Calculated properties

Zr3SiC (Cmcm) | DFT (r2SCAN) | single-crystal elastic constant C44 104 GPa | single-crystal elastic constant C55 117 GPa | single-crystal elastic constant C66 128 GPa
Ba2Te3 (P-1) | r²SCAN+rVV10 | single-crystal elastic constant C45 -1.1 GPa | single-crystal elastic constant C46 -2.7 GPa | single-crystal elastic constant C56 -1.0 GPa
Y2MnC4 (No. 2) | DFT (r2SCAN) | single-crystal elastic constant C11 248 GPa | single-crystal elastic constant C12 51.8 GPa | single-crystal elastic constant C13 52.2 GPa | single-crystal elastic constant C22 201 GPa | single-crystal elastic constant C23 129 GPa | single-crystal elastic constant C33 226 GPa
K3Au5Pb (No. 74) | DFT (r2SCAN) | single-crystal elastic constant C11 66.4 GPa | single-crystal elastic constant C12 27.5 GPa | single-crystal elastic constant C13 37.6 GPa | single-crystal elastic constant C22 71.1 GPa | single-crystal elastic constant C23 39.3 GPa | single-crystal elastic constant C33 56.9 GPa
La4SnPS2 (P2/m) | r²SCAN+rVV10 | single-crystal elastic constant C44 56.3 GPa | single-crystal elastic constant C55 55.2 GPa | single-crystal elastic constant C66 43.0 GPa | single-crystal elastic constant C15 -22.3 GPa | single-crystal elastic constant C25 18.6 GPa | single-crystal elastic constant C35 1.5 GPa
Ta7Mo (No. 12) | DFT (r2SCAN) | single-crystal elastic constant C11 320 GPa | single-crystal elastic constant C12 161 GPa | single-crystal elastic constant C13 155 GPa | single-crystal elastic constant C22 301 GPa | single-crystal elastic constant C23 165 GPa | single-crystal elastic constant C33 303 GPa
NiMnO(BO3) (No. 7) | r²SCAN+U | single-crystal elastic constant C46 8.1 GPa
Ag12Au3Sn (No. 123) | DFT (r2SCAN) | single-crystal elastic constant C11 123 GPa | single-crystal elastic constant C12 98.3 GPa | single-crystal elastic constant C13 96.9 GPa | single-crystal elastic constant C33 125 GPa | single-crystal elastic constant C44 39.4 GPa | single-crystal elastic constant C66 36.7 GPa